Simulation summary

With r2SCAN meta-GGA, we obtain for LaPd5Si2 [Immm] a states at the Fermi level per eV per atom of its element (La 5d) of 0.47, a states at the Fermi level per eV per atom of its element (La 4f) of 0.060, a states at the Fermi level per eV per atom of its element (Pd 4d) of 0.23 and a states at the Fermi level per eV per atom of its element (Si 3p) of 0.38. With r2SCAN meta-GGA, we obtain for Sc₃Zn₃Al₂ [Cmcm] a states at the Fermi level per eV per atom of its element (Sc 3d) of 1.20, a states at the Fermi level per eV per atom of its element (Zn 3d) of 0.019 and a states at the Fermi level per eV per atom of its element (Al 3p) of 0.30. With r2SCAN meta-GGA, we obtain for Pd₆PtZn [P4/mmm] a states at the Fermi level per eV per atom of its element (Pd 4d) of 1.34, a states at the Fermi level per eV per atom of its element (Pt 5d) of 1.76 and a states at the Fermi level per eV per atom of its element (Zn 3d) of 0.010. Calculations on Bi₂CdNpO₈ [Cmmm] with r2SCAN meta-GGA yield a states at the Fermi level per eV per atom of its element (Bi 6s) of 0.18, a states at the Fermi level per eV per atom of its element (Bi 6p) of 0.008, a states at the Fermi level per eV per atom of its element (Cd 4d) of 0.003, a states at the Fermi level per eV per atom of its element (Np 6d) of 0.026, a states at the Fermi level per eV per atom of its element (Np 5f) of 0.33 and a states at the Fermi level per eV per atom of its element (O 2p) of 0.11. With r2SCAN meta-GGA, we obtain for NbVNiIr [Pmmm] a states at the Fermi level per eV per atom of its element (Nb 4d) of 0.70, a states at the Fermi level per eV per atom of its element (V 3d) of 1.02, a states at the Fermi level per eV per atom of its element (Ni 3d) of 0.40 and a states at the Fermi level per eV per atom of its element (Ir 5d) of 0.32. Calculations on BaCu₄As₂ [R-3m] with r2SCAN meta-GGA yield a states at the Fermi level per eV per atom of its element (Ba 5d) of 0.49, a states at the Fermi level per eV per atom of its element (Cu 3d) of 0.075, a states at the Fermi level per eV per atom of its element (As 4s) of 0.010 and a states at the Fermi level per eV per atom of its element (As 4p) of 0.23. Calculations on ThTl₃ [Pm-3m] with r2SCAN meta-GGA yield a states at the Fermi level per eV per atom of its element (Th 6d) of 0.70, a states at the Fermi level per eV per atom of its element (Th 5f) of 0.50, a states at the Fermi level per eV per atom of its element (Tl 6s) of 0.084 and a states at the Fermi level per eV per atom of its element (Tl 6p) of 0.35. With r2SCAN+rVV10, we obtain for Ba₂Ag₄GeSb₃ [P-4m2] a states at the Fermi level per eV per atom of its element (Ba 5d) of 0.26, a states at the Fermi level per eV per atom of its element (Ag 4d) of 0.097, a states at the Fermi level per eV per atom of its element (Ge 4s) of 0.016, a states at the Fermi level per eV per atom of its element (Ge 4p) of 0.61, a states at the Fermi level per eV per atom of its element (Sb 5s) of 0.018 and a states at the Fermi level per eV per atom of its element (Sb 5p) of 0.53.